DFT results

SrGe2Br6 (C2/m) by r2SCAN+rVV10 -> conventional cell volume 571.3 Å³, number of atoms in the cell 18, volume per atom 31.74 Å³
orthorhombic SiH3Cl (Cmc2_1) by HSE06+D3 -> unit-cell volume 330.0 Å³, number of atoms in the cell 20
AuPS4 (P-1) by optB86b-vdW -> unit-cell volume 303.6 Å³, number of atoms in the cell 12
Al5PAs4 (Imm2) by r²SCAN -> conventional cell volume 447.2 Å³, number of formula units Z 2, volume per atom 22.36 Å³
Sc2GeS (P63/mmc) by r2SCAN+SOC -> cell volume (Z = 2) 158.3 Å³
tetragonal WPd4 intermetallic (I4/m) by PBEsol -> unit cell volume 145.3 Å³, number of atoms in the cell 10, volume per atom 14.53 Å³
CoZnOSe (P3m1) by SevenNet-l3i5 (machine-learned potential) -> volume of the conventional unit cell 67.76 Å³, number of formula units Z 1, volume per atom 16.94 Å³
delafossite CuGaO2 (R-3m) by r²SCAN -> unit cell volume (hexagonal axes, Z = 3) 130.7 Å³
orthorhombic sodium indium iodide NaIn2I3 (Immm) by r2SCAN+rVV10 -> cell volume (12 atoms) 460.0 Å³
TiSe2 (P42/mnm) by HSE06 -> unit cell volume 135.1 Å³, number of atoms in the cell 6
hexagonal zirconium beryllium telluride Zr2Be2Te (P-6m2) by r²SCAN -> cell volume 89.30 Å³, number of formula units Z 1, volume per atom 17.86 Å³
cadmoselite (CdSe) by PET-MAD-S 1.6+D3(BJ) (machine-learned potential) -> unit cell volume (Z = 2) 113.4 Å³
triclinic Ti6Ni5Ga intermetallic (P-1) by r²SCAN -> unit cell volume 165.4 Å³, number of atoms in the cell 12
tetragonal silver copper indium telluride AgCuIn2Te4 (I-4) by OFR2 -> conventional cell volume (16 atoms) 500.4 Å³
tetragonal LaLu2Co2B2O3 (I4/mmm) by PBEsol -> unit-cell volume (20 atoms) 242.1 Å³
hexagonal TaTiCo6 intermetallic (P-6m2) by r²SCAN -> cell volume V (Z = 1) 92.02 Å³
ScHf2Sb (Cmcm) by r²SCAN -> unit-cell volume 366.7 Å³, number of atoms in the cell 16, volume per atom 22.92 Å³
tetragonal NiCu2Al intermetallic (I4/mmm) by PET-OMAD-S (machine-learned potential) -> unit cell volume (Z = 2) 92.64 Å³
tetragonal Ti2CrIr2AgAl2 (P-4m2) by r²SCAN -> cell volume (8 atoms) 116.1 Å³
monoclinic LaHfO2(AsO4) (P2/c) by r2SCAN+rVV10 -> cell volume V 920.2 Å³, number of atoms in the cell 72
wurtz-stannite CdCu2SiS4 by HSE06 -> unit-cell volume 311.7 Å³, number of atoms in the cell 16, volume per atom 19.48 Å³
D03 Fe3Ga (Fm-3m) by r²SCAN -> conventional cell volume 194.6 Å³, number of formula units Z 4
trigonal GaAl2P2As (P3m1) by PET-MAD-S 1.6 (machine-learned potential) -> unit-cell volume (6 atoms) 127.4 Å³, volume per atom 21.23 Å³
high-pressure orthorhombic FeP4 by r2SCAN+rVV10 -> cell volume V 279.6 Å³, number of formula units Z 4
Ti5Ru4Al (P4/mmm) by r²SCAN -> volume of the conventional unit cell 147.0 Å³, number of atoms in the cell 10
trigonal scandium thallium carbide Sc2Tl2C (P-3m1) by PBEsol -> cell volume V 97.35 Å³, number of atoms in the cell 5
RbHgF3 (Pm-3m) by SevenNet-0 (machine-learned potential) -> volume of the conventional unit cell (Z = 1) 99.39 Å³
SrMn2H6 (P6/mmm) by HSE06 -> unit-cell volume 95.03 Å³, number of atoms in the cell 9
tetragonal Rb2Mg2H4ClF (I4/mmm) by PBEsol -> conventional cell volume 315.8 Å³, number of atoms in the cell 20, volume per atom 15.79 Å³
cubic NiFe intermetallic (Pm-3m) by PET-OMat-S (machine-learned potential) -> unit cell volume (Z = 1) 22.90 Å³, volume per atom 11.45 Å³
tetragonal magnesium zinc chromium oxide Mg30ZnCrO32 (P4/mmm) by r2SCAN+U -> unit cell volume (64 atoms) 599.0 Å³
trigonal SnTi3C2Ge2 (P3m1) by PET-OMAD-S (machine-learned potential) -> volume of the unit cell (Z = 1) 136.6 Å³